First-principles data

According to hybrid DFT (HSE06), CuN$_2$V (No. 166) has a unit cell volume (hexagonal axes) of 111.2 Å³ and a number of atoms in the cell of 12.
At the DFT (PBE) level, TaSi (Cmmm) shows a unit-cell volume (Z = 2) of 63.49 Å³ and a volume per atom of 15.87 Å³.
At the rev-vdW-DF2 level, Ge$_4$SSe$_4$Te$_3$ (No. 1) shows a cell volume (12 atoms) of 353.1 Å³.
At the PET-OMat-S (machine-learned potential) level, Hf$_3$SSe (No. 63) shows a unit cell volume (Z = 4) of 434.7 Å³.
According to DFT (r2SCAN), Co$_2$Hf$_2$In (No. 71) has a volume of the unit cell (10 atoms) of 168.9 Å³ and a volume per atom of 16.89 Å³.
At the DFT (r2SCAN) level, AlInTe$_3$ (No. 14) shows a cell volume (Z = 4) of 700.1 Å³ and a volume per atom of 35.01 Å³.
At the PET-MAD-S 1.6 (machine-learned potential) level, Cl$_4$InNa (No. 166) shows a volume of the unit cell (hexagonal axes, 18 atoms) of 432.4 Å³.
At the r2SCAN+rVV10, at 300 K with vibrations level, NaCl-type TeYb shows a unit-cell volume (Z = 4) of 244.6 Å³.
At the r2SCAN+rVV10 level, Al$_2$GaGeIr$_4$K (No. 129) shows a unit-cell volume (18 atoms) of 303.1 Å³.
According to DFT (PBEsol), CoINiSb (No. 156) has a conventional cell volume of 70.52 Å³ and a number of formula units Z of 1.
According to DFT (PBEsol), AlB2-type B$_2$Y (No. 191) has a unit cell volume (3 atoms) of 35.48 Å³.
At the DFT (PBEsol) level, GeSi (No. 160) shows a volume of the conventional unit cell (hexagonal axes, 54 atoms) of 1146 Å³ and a volume per atom of 21.22 Å³.
According to SevenNet-0 (machine-learned potential), Ca$_2$GaN$_2$Tl (No. 99) has a cell volume V of 107.1 Å³, a number of atoms in the cell of 6 and a volume per atom of 17.85 Å³.
At the GFN1-xTB (tight binding) level, C$_7$GeSi$_6$ (No. 160) shows a unit cell volume (hexagonal axes) of 479.7 Å³ and a number of atoms in the cell of 42.
At the r2SCAN+rVV10 level, FSY (No. 194) shows a volume of the conventional unit cell of 235.0 Å³ and a number of atoms in the cell of 12.
According to PET-MAD-S 1.6 (machine-learned potential), Hg$_5$S$_3$Se$_2$ (No. 160) has a unit cell volume (hexagonal axes) of 827.3 Å³ and a number of formula units Z of 3.
At the DFT (r2SCAN) level, Na$_2$Se$_3$ (No. 36) shows a unit-cell volume (Z = 4) of 492.5 Å³.
At the MACE-MPA-0 (machine-learned potential) level, AgMgSc$_4$Zn$_2$ (No. 12) shows a unit-cell volume (Z = 2) of 322.6 Å³.
According to r2SCAN+rVV10, CdZnAs4 (Pc) has a cell volume (12 atoms) of 299.3 Å³.
At the DFT (r2SCAN) level, Ba$_2$CuS$_3$ (No. 71) shows a conventional cell volume (Z = 2) of 323.4 Å³.
At the DFT (PBEsol) level, Hg2Sn2STe3 (Pmmm) shows a unit cell volume of 217.2 Å³ and a number of formula units Z of 1.
At the DFT (LDA) level, BrCsH$_2$Sn (No. 8) shows a volume of the unit cell (Z = 2) of 259.2 Å³ and a volume per atom of 25.92 Å³.
According to DFT (PBE), chalcopyrite CuGaSe2 (I-42d) has a unit-cell volume of 365.2 Å³ and a number of formula units Z of 4.
According to r2SCAN+rVV10, AsCdTl (No. 62) has a unit cell volume of 300.4 Å³ and a number of formula units Z of 4.